Simulation summary

According to DFT (PBE), skutterudite iridium triarsenide has a theoretical band gap of 0.0 eV.
At the DFT (r2SCAN) level, the Vac_Er^{0} defect in Er4Rh7Ge6 (Im-3m) (Er-rich) shows a unrelaxed formation energy of 4.68 eV and a change of net moment without 4f moments of 0.0 μB.
According to r2SCAN+SOC, free holes in SrTi(PO4)2 (C2/c) has a highest power factor over relaxation time (300 K) of 19 ×10¹⁰ W/(m K² s), a highest power factor over relaxation time (600 K) of 28 ×10¹⁰ W/(m K² s) and a highest power factor over relaxation time (900 K) of 28 ×10¹⁰ W/(m K² s).
At the DFT (r2SCAN) level, Sc3Ni4Sn2Si2 (Immm) shows a permittivity at 633 nm (ε1) of 8.4 and a permittivity at 633 nm (ε2) of 19.
According to HSE06+SOC, electrons in Sr2Bi2O2Te3 (C2/m) has a Seebeck coefficient at 300 K (doping 1e+18 per cm³) of -533 μV/K, a Seebeck coefficient at 300 K (doping 1e+19 per cm³) of -341 μV/K, a Seebeck coefficient at 300 K (doping 1e+20 per cm³) of -184 μV/K and a Seebeck coefficient at 300 K (doping 1e+21 per cm³) of -69 μV/K.
According to DFT (r2SCAN), Ta4SiC2P (P-6m2) has an interband ε2 (0.5 eV) of 42, an interband ε2 (0.75 eV) of 30, an interband ε2 (1 eV) of 37, an interband ε2 (1.25 eV) of 36, an interband ε2 (1.5 eV) of 31 and an interband ε2 (2 eV) of 24.
At the r2SCAN+U level, Hf3V4O16 (C2) (no spin) shows a theoretical band gap of 2.7 eV.
According to DFT (r2SCAN), BaAg2GeS4 (I-42m) has a theoretical band gap of 1.1 eV. In the lab, it shows a band gap of 2.12 eV (tetragonal).
According to HSE06+SOC, holes in KPO3NH3 (P21/c) (remark: The holes are so heavy that they may hop rather than move in bands, which the calculation assumes) has a Seebeck coefficient at 900 K (doping 1e+18 per cm³) of 843 μV/K, a Seebeck coefficient at 900 K (doping 1e+19 per cm³) of 645 μV/K, a Seebeck coefficient at 900 K (doping 1e+20 per cm³) of 446 μV/K and a Seebeck coefficient at 900 K (doping 1e+21 per cm³) of 244 μV/K.
According to HLE17, AlCo3 (Pm-3m) (+1.5% biaxial strain parallel to (001)) has a density of states within about 0.2 eV of the Fermi level of 0.597 states/eV per atom, a mean Fermi velocity of 3.130 10⁵ m/s, a spin polarisation near the Fermi level of -44.70 % and a largest spin moment on one atom of 1.480 μB.
At the DFT (PBEsol) level, FeCo8 (I4/mmm) (under uniaxial strain of +1% in the [110] direction) shows a density of states within about 0.2 eV of the Fermi level of 1.048 states/eV per atom, a spin polarisation near the Fermi level of -69.03 %, a largest spin moment on one atom of 2.580 μB, an energy relative to the unstrained cell of 0.672 meV/atom and a uniaxial stress, positive in tension of 1.899 GPa.
At the DFT (PBEsol) level, the Ru_V defect in ScVO4 (scandium orthovanadate) (C2/c) (1 out of 4) shows a net spin moment of the cell of 1 μB and a largest spin moment on one atom of 0.413 μB.